Computed values

[r²SCAN] Al4La3Ge4 in #12: CIE L* = 77, CIE 1976 a* coordinate = 4, colour coordinate b* = 0.00, chroma in the CIE L*a*b* colour space = 4
[r2SCAN+rVV10] Y8Bi3AsTe4 in R-3m: orbital-resolved DOS at EF for Te 5p (eV⁻¹ per Te atom) = 0.079
[r²SCAN] K2SnO3 in Pnma: K-projected mean phonon frequency = 130 1/cm, Sn-projected mean phonon frequency = 201 1/cm, O-projected mean phonon frequency = 379 1/cm
[r²SCAN] Ca7H12I2 in #174: distance to the convex hull = 47 meV atom⁻¹, cohesive energy = 2.95 eV per atom, ρ = 2.95 g/cm3, E_form (SOC) = -0.800 eV per atom